DFT results

hexagonal MoSeTe in P6_3mc
functional: LDA
volume of the conventional unit cell (6 atoms): 132.3 Å³